{"formula": "δ′-strontium metasilicate", "sg": "P21/c, no. 14", "case": "missing strontium atom, 4e (0.22, 0.1, 0.13)", "xc": "r²SCAN with HSE06 band edges", "remark": "further charges may be stable", "transition level above valence band (+2/+1) [eV]": 0.32, "transition level below conduction band (+2/+1) [eV]": 6.18, "transition level above valence band (-1/-2) [eV]": 2.20, "transition level below conduction band (-1/-2) [eV]": 4.31}
{"formula": "Y2ZnS4", "sg": "Pnma", "case": "Zr on Y's site, site 4a at 0 0 0", "xc": "HSE", "transition level above valence band (+1/0) [eV]": 2.42, "transition level below conduction band (+1/0) [eV]": 0.96, "transition level above valence band (0/-1) [eV]": 3.28, "transition level below conduction band (0/-1) [eV]": 0.10}
{"formula": "alpha-quartz silicon dioxide", "case": "hydrogen-boron pair (H_i–B_Si)", "xc": "HSE", "remark": "B_Si–H_i(-2) is lower with its parts further apart; the host may rearrange around B_Si–H_i(-2)", "transition level above valence band (0/-2) [eV]": 6.87, "transition level below conduction band (0/-2) [eV]": 0.91}
{"formula": "Ba8Al10O5(BO3)12", "sg": "P-1, no. 2", "case": "oxygen interstitial", "xc": "r²SCAN with HSE06 band edges", "transition level above valence band (+1/0) [eV]": 0.94, "transition level below conduction band (+1/0) [eV]": 5.31, "transition level above valence band (0/-1) [eV]": 2.57, "transition level below conduction band (0/-1) [eV]": 3.68, "transition level above valence band (-1/-2) [eV]": 3.27, "transition level below conduction band (-1/-2) [eV]": 2.98}
{"formula": "monoclinic hafnium dioxide", "sg": "P21/c, no. 14", "case": "sulfur-lutetium pair (S_O–Lu_Hf)", "xc": "HSE", "remark": "the host may rearrange around Lu_Hf–S_O(+5); Lu_Hf–S_O(+5) may not be converged; a level of Lu_Hf–S_O may be missing", "transition level above valence band (+5/+3) [eV]": 1.29, "transition level below conduction band (+5/+3) [eV]": 4.40}
{"formula": "C (carbon)", "sg": "Fd-3m, no. 227", "case": "carbon-magnesium pair (C_i–Mg_C)", "xc": "HSE", "remark": "Mg_C–C_i(+1) has rearranged away from the named sites", "transition level above valence band (+1/-1) [eV]": 2.91, "transition level below conduction band (+1/-1) [eV]": 2.39}
{"formula": "ZnSc2S4", "sg": "Fd-3m", "case": "Li on Zn's site", "xc": "DD-RSH-CAM", "transition level above valence band (0/-1) [eV]": 0.05, "transition level below conduction band (0/-1) [eV]": 1.98}
{"formula": "NdPS", "sg": "Pnma, no. 62", "case": "interstitial hydrogen", "xc": "HSE", "remark": "4f levels left out", "transition level above valence band (+1/0) [eV]": 0.75, "transition level below conduction band (+1/0) [eV]": 0.02}
{"formula": "monoclinic Y4Al2O9", "case": "zirconium atom occupying an yttrium lattice site, 4e (0.02, 0.1, 0.31)", "xc": "HSE", "remark": "further charges may be stable", "transition level above valence band (+1/0) [eV]": 5.42, "transition level below conduction band (+1/0) [eV]": 0.62, "transition level above valence band (0/-1) [eV]": 5.45, "transition level below conduction band (0/-1) [eV]": 0.59}
{"formula": "Cd3ZnSe4", "sg": "P-43m", "case": "interstitial H", "xc": "HSE", "transition level above valence band (+1/0) [eV]": 1.68, "transition level below conduction band (+1/0) [eV]": 0.02}
{"formula": "CsCdAsSe3", "sg": "P21/c, no. 14", "case": "missing selenium atom, 4e (0.21, 0.11, 0.47)", "xc": "DD-RSH-CAM", "remark": "further charges may be stable", "transition level above valence band (+2/+1) [eV]": 1.11, "transition level below conduction band (+2/+1) [eV]": 2.37, "transition level above valence band (+1/0) [eV]": 1.46, "transition level below conduction band (+1/0) [eV]": 2.02}
{"formula": "BaGa2Si2O8", "sg": "C2/c, no. 15", "case": "missing silicon atom, 8f (0.08, 0.36, 0.52)", "xc": "r²SCAN with HSE06 band edges", "remark": "further charges may be stable", "transition level above valence band (+2/+1) [eV]": 1.41, "transition level below conduction band (+2/+1) [eV]": 4.59, "transition level above valence band (+1/0) [eV]": 2.30, "transition level below conduction band (+1/0) [eV]": 3.70, "transition level above valence band (0/-2) [eV]": 3.12, "transition level below conduction band (0/-2) [eV]": 2.88}
{"formula": "BaMgTe2O7", "sg": "Ama2, no. 40", "case": "nitrogen atom occupying an oxygen lattice site, 4b position, fractional coordinates 0.25, 0.49, 0.96", "xc": "HSE", "remark": "further charges may be stable", "transition level above valence band (+3/+1) [eV]": 1.05, "transition level below conduction band (+3/+1) [eV]": 2.76, "transition level above valence band (+1/0) [eV]": 1.82, "transition level below conduction band (+1/0) [eV]": 1.99, "transition level above valence band (0/-1) [eV]": 2.05, "transition level below conduction band (0/-1) [eV]": 1.76}
{"formula": "Mg3TeSe2", "sg": "Cc", "case": "Te vacancy", "xc": "DD-RSH-CAM", "transition level above valence band (+2/0) [eV]": 2.39, "transition level below conduction band (+2/0) [eV]": 1.65, "transition level above valence band (0/-1) [eV]": 3.63, "transition level below conduction band (0/-1) [eV]": 0.41}
{"formula": "Cu2HgSiSe3S", "sg": "Cm, no. 8", "case": "phosphorus atom occupying a silicon lattice site", "xc": "r²SCAN with HSE06 band edges", "transition level above valence band (+1/0) [eV]": 1.07, "transition level below conduction band (+1/0) [eV]": 0.01}
{"formula": "ZnIn2Se2S2", "sg": "P1, no. 1", "case": "magnesium atom occupying an indium lattice site, site at 0.5 0.49 0.0, multiplicity 1, Wyckoff letter a", "xc": "r²SCAN+rVV10 with HSE06 band edges", "remark": "further charges may be stable", "transition level above valence band (0/-1) [eV]": 0.45, "transition level below conduction band (0/-1) [eV]": 1.73}
{"formula": "α-aluminium oxide", "sg": "R-3c, no. 167", "case": "vacancy-yttrium pair (V_O–Y_Al)", "xc": "HSE", "remark": "a lower state of Y_Al–v_O(+3) may be missing", "transition level above valence band (+3/+2) [eV]": 0.24, "transition level below conduction band (+3/+2) [eV]": 7.87}
{"formula": "BaSr2AlO4F", "sg": "I4/mcm, no. 140", "case": "nickel atom occupying an aluminum lattice site", "xc": "HSE", "transition level above valence band (+1/0) [eV]": 0.31, "transition level below conduction band (+1/0) [eV]": 5.81, "transition level above valence band (0/-1) [eV]": 2.27, "transition level below conduction band (0/-1) [eV]": 3.84, "transition level above valence band (-1/-2) [eV]": 4.68, "transition level below conduction band (-1/-2) [eV]": 1.44}
{"formula": "δ-gallium(II) selenide", "case": "fluorine atom occupying a selenium lattice site, site at 0 0 0.36, multiplicity 2, Wyckoff letter a", "xc": "HSE", "transition level above valence band (+1/0) [eV]": 0.84, "transition level below conduction band (+1/0) [eV]": 1.02, "transition level above valence band (0/-1) [eV]": 0.97, "transition level below conduction band (0/-1) [eV]": 0.89}
{"formula": "WOBr4 (tungsten(VI) oxytetrabromide)", "sg": "I4, no. 79", "case": "selenium atom occupying a bromine lattice site", "xc": "HSE", "transition level above valence band (+3/+1) [eV]": 0.56, "transition level below conduction band (+3/+1) [eV]": 1.24, "transition level above valence band (+1/-1) [eV]": 1.34, "transition level below conduction band (+1/-1) [eV]": 0.47}
{"formula": "ZnIn2TeSe3", "sg": "P1, no. 1", "case": "nickel atom occupying a zinc lattice site", "xc": "HSE", "transition level above valence band (0/-1) [eV]": 1.39, "transition level below conduction band (0/-1) [eV]": 0.26}
{"formula": "antimonselite (antimony(III) selenide)", "case": "carbon atom occupying an antimony lattice site, Wyckoff position 4c at (0.36, 0.25, 0.96)", "xc": "HSE", "transition level above valence band (+1/0) [eV]": 1.00, "transition level below conduction band (+1/0) [eV]": 0.44, "transition level above valence band (0/-1) [eV]": 1.32, "transition level below conduction band (0/-1) [eV]": 0.12}
{"formula": "aragonite-type strontium carbonate", "case": "oxygen interstitial", "xc": "r²SCAN with HSE06 band edges", "transition level above valence band (+1/0) [eV]": 0.81, "transition level below conduction band (+1/0) [eV]": 5.63, "transition level above valence band (0/-1) [eV]": 2.77, "transition level below conduction band (0/-1) [eV]": 3.67, "transition level above valence band (-1/-2) [eV]": 3.73, "transition level below conduction band (-1/-2) [eV]": 2.71}
{"formula": "Sc2(CN2)3", "sg": "R-3c", "case": "interstitial Cu", "xc": "HSE", "transition level above valence band (+2/+1) [eV]": 1.02, "transition level below conduction band (+2/+1) [eV]": 3.65, "transition level above valence band (+1/-1) [eV]": 4.09, "transition level below conduction band (+1/-1) [eV]": 0.58, "transition level above valence band (-1/-2) [eV]": 4.52, "transition level below conduction band (-1/-2) [eV]": 0.15}